DFT results

crystal; space group; functional; result
HfCoPtZn; F-43m; r2SCAN meta-GGA; maximum spin moment within an atomic sphere 1.58 μ_B
RuV2Te6; C2/c; r2SCAN+rVV10; "maximum spin moment within an atomic sphere 1.83 μ_B; E(best non-AM order) − E(best AM order) -84 meV per magnetic atom"
Mn3Al5; Cmmm; r2SCAN meta-GGA; maximum spin moment within an atomic sphere 3.14 μ_B
Hf3FeAl12; P4/mmm; r2SCAN meta-GGA; maximum spin moment within an atomic sphere 2.07 μ_B
FePdSb4; P2/m; r2SCAN meta-GGA; maximum spin moment within an atomic sphere 1.45 μ_B
AgCoPaO4; Imma; r2SCAN+U; "maximum spin moment within an atomic sphere 2.60 μ_B; E(best non-AM order) − E(best AM order) -1.8 meV per magnetic atom"
SrCoNiSi2; I-4m2; r2SCAN meta-GGA; maximum spin moment within an atomic sphere 0.99 μ_B
RbCr3Se3; P63/m; r2SCAN meta-GGA; maximum spin moment within an atomic sphere 3.25 μ_B
Cs2AmNb2O7; Cmcm; r2SCAN meta-GGA; maximum spin moment within an atomic sphere 6.00 μ_B
Li4MnTi3S8; R-3m; r2SCAN meta-GGA; maximum spin moment within an atomic sphere 4.22 μ_B
HfFeGa5; P4/mmm; r2SCAN meta-GGA; maximum spin moment within an atomic sphere 1.74 μ_B
pyrochlore Ca2Ru2O7; -; r2SCAN meta-GGA; "maximum spin moment within an atomic sphere 1.37 μ_B; E(best non-AM order) − E(best AM order) -7.5 meV per magnetic atom"
CrTi3S8; R-3m; r2SCAN+rVV10; maximum spin moment within an atomic sphere 2.48 μ_B
Ni2CrTe3; P21/m; r2SCAN+rVV10; maximum spin moment within an atomic sphere 2.94 μ_B
Fe3Ge2; R-3m; r2SCAN meta-GGA; "maximum spin moment within an atomic sphere 2.46 μ_B; E(best non-AM order) − E(best AM order) -276 meV per magnetic atom"
Cs2NpSe2Br2; I4/mmm; r2SCAN+rVV10; maximum spin moment within an atomic sphere 3.03 μ_B
Ba2Rh3O8; C2/m; r2SCAN meta-GGA; maximum spin moment within an atomic sphere 0.37 μ_B
Ni2Rh3Ir; P4/mmm; r2SCAN meta-GGA; maximum spin moment within an atomic sphere 0.98 μ_B
MnAs4; C2/m; r2SCAN meta-GGA; maximum spin moment within an atomic sphere 3.71 μ_B
Fr2NpI6; Fm-3m; r2SCAN+U; maximum spin moment within an atomic sphere 3.17 μ_B
CmSI; R-3m; r2SCAN+rVV10; maximum spin moment within an atomic sphere 6.68 μ_B
La5Sb2; C2/c; r2SCAN+rVV10; "maximum spin moment within an atomic sphere 0.24 μ_B; E(best non-AM order) − E(best AM order) -11 meV per magnetic atom"
W2Co9Ni; P4/mmm; r2SCAN meta-GGA; maximum spin moment within an atomic sphere 1.85 μ_B
Zn4MnS5; Cm; r2SCAN meta-GGA; maximum spin moment within an atomic sphere 4.13 μ_B